Simulation summary

Ca(SeCN)2 (space group C2/c) (gap: HSE06, wavelength: 589, thickness: 500) was studied in r2SCAN, where its theoretical Kane energy of the transition across the least direct gap equals 0.00 eV.

Within r²SCAN+rVV10, scheelite-type hafnium germanate (gap: HSE06, wavelength: 589, thickness: 500) is found to have a theoretical Kane energy of the transition across the least direct gap of 0.05 eV.